DFT results

| crystal | symmetry | theory | remark | result |
|---|---|---|---|---|
| BaBAsS$_{4}$ | #62 | r²SCAN+rVV10 and r²SCAN | - | strongest infrared line 824 cm-1; strongest infrared line's intensity 1114 km/mol; total infrared intensity 2745 km/mol; highest polar longitudinal frequency 955 cm-1 |
| amorphous Hf$_{0.47}$Zr$_{0.27}$Mg$_{0.16}$La$_{0.1}$O$_{1.79}$ | - | r²SCAN+rVV10 | a learned potential made the glass | density 7.200 g/cm³; Young's modulus 131.501 GPa; mean coordination of the cations 6.257; mean bond length 2.153 Å; formation energy -3.614 eV/atom |